Computed values

When ZrRh₂Li in #123 is calculated with HSE12s, the unit cell volume is 58.77 Å³ and the number of atoms in the cell is 4.